compound; space group; method; 450 nm reflectance [%]; 550 nm reflectance [%]; 633 nm reflectance [%]; 650 nm reflectance [%]
Mg12InGa6; R-3, rhombohedral; DFT-r2SCAN; 85; 85; 84; 84
TiTa2Ru5B2; P4/mbm, tetragonal; DFT-r2SCAN; 58; 57; 55; 55